Calculations on LaBi$_{3}$ intermetallic (space group Cmcm) with r²SCAN+rVV10 yield a volume of the unit cell (Z = 4) of 518.4 Å³.